Computed values

crystal; symmetry; functional; remark; undoped Seebeck coefficient (300 K) [μV/K]; undoped Seebeck coefficient (600 K) [μV/K]
Sn5Se7; C2/m; r2SCAN+SOC; The undoped crystal's own electrons and holes change the coefficient by 10 μV/K or more up to 10²⁰ per cm³ at 300 K, up to 10²¹ at 600 K and up to 10²¹ at 900 K, and the second set's often at heavier doping and lower temperature too. Those values, of which some even have their sign reversed, hang on the overlap, and on giving electrons and holes the same relaxation time. r2SCAN can close a real gap. HSE06 gives these bands no gap; -6; 0